Computed values

Task: estimate the DFT (r2SCAN) result for Hf2Nb2Zn [I4/mmm].
Answer: superconducting gap Δ 1.1 meV, relative spread of SC gap values 41 %, λ_L 52 nm, SC coherence length (ξ) 43 nm, renormalized Sommerfeld coefficient γ_0(1 + λ_ep) 24 mJ/(K² mol of formula units) and total DOS at the Fermi level (both spins) 1.09 per eV per atom